Calculated properties

DFT-r2SCAN gives cubic K2LiAlF6 (space group Fm-3m) a unit cell volume (Z = 4) of 477.2 Å³.
DFT-PBE gives the Fe-Co-Pd compound Fe5Co2Pd3 (space group P4/mmm) a unit cell volume of 129.6 Å³ and a number of atoms in the cell of 10.
PET-OMAD-S (machine-learned potential) predicts that SrHg2Si2 (space group I4/mmm) has a unit cell volume of 225.4 Å³, a number of formula units Z of 2 and a volume per atom of 22.54 Å³.
SevenNet-0 (machine-learned potential) gives KHF2 (potassium acid fluoride) (space group I4/mcm) a unit cell volume (16 atoms) of 226.6 Å³.
PET-OMat-S (machine-learned potential) predicts that GaAl5N3As3 (space group P3m1) has a unit cell volume (12 atoms) of 195.7 Å³.
r²SCAN+D3(BJ) gives tantalum titanium molybdenum sulfide (Ta2TiMoS8) (space group Pmm2) a unit cell volume (Z = 1) of 228.5 Å³ and a volume per atom of 19.04 Å³.
DFT-PBEsol gives strontium calcium telluride (SrCaTe2) (space group P4/mmm) a unit cell volume of 134.9 Å³ and a number of formula units Z of 1.
DFT-r2SCAN predicts that uranium gallium germanide (UGaGe2) (space group P4/mmm) has a unit cell volume (4 atoms) of 76.04 Å³ and a volume per atom of 19.01 Å³.
DFT-HSE06 gives Ca2Pd2Sn (space group Immm) a unit cell volume (10 atoms) of 231.8 Å³.
AM05 predicts that SnSi3O8 (space group P3m1) has a unit cell volume of 239.9 Å³, a number of formula units Z of 1 and a volume per atom of 19.99 Å³.
PBE+U predicts that Ca2CoAl3O8 (space group P21) has a unit cell volume of 375.8 Å³ and a number of atoms in the cell of 28.
MACE-MPA-0 (machine-learned potential) predicts that the Sc-U-Re compound Sc3URe8 (space group P3m1) has a unit cell volume (Z = 1) of 212.0 Å³.
DFT-PBEsol predicts that Al (space group Im-3m) has a unit cell volume of 33.16 Å³ and a number of atoms in the cell of 2.
DFT-r2SCAN gives sodium lithium gold oxide (NaLi4AuO4) (space group C2/m) a unit cell volume (20 atoms) of 202.8 Å³.
DFT-HSE06 predicts that lanthanum nickel phosphide (LaNi2P2) (space group I4/mmm) has a unit cell volume (10 atoms) of 151.1 Å³.
HISS predicts that Zr2TaC2N (space group I4/mmm) has a unit cell volume (Z = 2) of 142.6 Å³.